Computed values

crystal, symmetry, system, method, remark, BTE-calculated LTC along the b axis at 300 K using a machine-learning force field (MLFF) [W/m-K], κL along c at 300 K (MLIP-BTE) [W/m-K]
CaCuVO₄(OH), #19, temperature: 300, "Boltzmann equation in PET-OMat, on a structure that the potential relaxed and DFT didn't", without scattering by spins, 1.24, 0.75